Simulation summary

Mn6NiRh [P4/mmm] / DFT (r2SCAN) / energy above hull (E_hull): 18 meV per atom / cohesive energy Ec: 3.90 eV/atom / DOS(EF): 0.48 per eV per atom / bare Sommerfeld coefficient: 9.12 mJ/(mol K²) / D_calc: 7.60 g/cc
Ba3MnN4 [Pbca] / DFT (r2SCAN) / energy above hull (E_hull): 0.0 meV per atom / cohesive energy Ec: 4.41 eV/atom / DOS(EF): 0.47 per eV per atom / bare Sommerfeld coefficient: 8.88 mJ/(mol K²) / D_calc: 5.53 g/cc
FeCo5 [P-62m] / DFT (r2SCAN) / energy above hull (E_hull): 131 meV per atom / cohesive energy Ec: 4.66 eV/atom / DOS(EF): 1.13 per eV per atom / bare Sommerfeld coefficient: 15.90 mJ/(mol K²) / D_calc: 8.93 g/cc
Hf4Se [I-42d] / DFT (r2SCAN) / energy above hull (E_hull): 87 meV per atom / cohesive energy Ec: 6.07 eV/atom / DOS(EF): 0.28 per eV per atom / bare Sommerfeld coefficient: 3.25 mJ/(mol K²) / D_calc: 12.44 g/cc / formation energy with SOC: -0.470 eV/atom
Ti3FeRh4 [C2/m] / DFT (r2SCAN) / energy above hull (E_hull): 26 meV per atom / cohesive energy Ec: 5.77 eV/atom / DOS(EF): 0.63 per eV per atom / bare Sommerfeld coefficient: 11.92 mJ/(mol K²) / D_calc: 8.87 g/cc
Ca3EuTi4O12 [Pm] / DFT (r2SCAN) / energy above hull (E_hull): 0.0 meV per atom / cohesive energy Ec: 6.51 eV/atom / DOS(EF): 0.14 per eV per atom / bare Sommerfeld coefficient: 6.6 mJ/(mol K²) / D_calc: 4.81 g/cc
Sr5Pt2Zn5 [C2/m] / DFT (r2SCAN) / energy above hull (E_hull): 42 meV per atom / cohesive energy Ec: 2.78 eV/atom / DOS(EF): 0.58 per eV per atom / bare Sommerfeld coefficient: 16.4 mJ/(mol K²) / D_calc: 5.86 g/cc / formation energy with SOC: -0.453 eV/atom
SrLaPd2 [Amm2] / DFT (r2SCAN) / energy above hull (E_hull): 28 meV per atom / cohesive energy Ec: 4.20 eV/atom / DOS(EF): 0.61 per eV per atom / bare Sommerfeld coefficient: 5.72 mJ/(mol K²) / D_calc: 6.91 g/cc
La4OsRhCl2 [P2/m] / r2SCAN+rVV10 / energy above hull (E_hull): 0.0 meV per atom / cohesive energy Ec: 5.53 eV/atom / DOS(EF): 0.40 per eV per atom / bare Sommerfeld coefficient: 7.44 mJ/(mol K²) / D_calc: 6.91 g/cc / formation energy with SOC: -1.266 eV/atom
La4Pd12Si [Im-3m] / DFT (r2SCAN) / energy above hull (E_hull): 0.0 meV per atom / cohesive energy Ec: 4.98 eV/atom / DOS(EF): 0.26 per eV per atom / bare Sommerfeld coefficient: 10.4 mJ/(mol K²) / D_calc: 9.80 g/cc
BiCr2GeO8 [Cmmm] / r2SCAN+U / energy above hull (E_hull): 103 meV per atom / DOS(EF): 0.24 per eV per atom / bare Sommerfeld coefficient: 6.7 mJ/(mol K²) / D_calc: 6.72 g/cc / formation energy with SOC: -1.706 eV/atom
Tl3Mo10O30 [C2/m] / r2SCAN+U / energy above hull (E_hull): 16 meV per atom / DOS(EF): 0.013 per eV per atom / bare Sommerfeld coefficient: 1.3 mJ/(mol K²) / D_calc: 5.43 g/cc / formation energy with SOC: -1.834 eV/atom